formula & space group & functional & energy above the rivals' mixture by the RPA [meV per atom] \\
\hline
γ-MoC & P-6m2 & the RPA on the rivals' mixture (on r2SCAN's orbitals) & -72 \\